Calculated properties

C1 K4 Se1 Zn1 [R3m, no. 160] | GGA-PBE | volume of the conventional unit cell (hexagonal axes) 673.8 Å³ | number of atoms in the cell 21